{"formula": "Pt8 Sb2 Y1", "sg": "C2/m", "xc": "r2SCAN meta-GGA", "volume [Å³/atom]": 18.3}
{"formula": "N2 Ni1 O6", "sg": "P21/c", "xc": "r2SCAN+U+rVV10", "largest atomic moment [μB]": 1.70, "magnetisation [T]": 0.00, "lead of parallel spins over the best other order [meV per magnetic atom]": -1}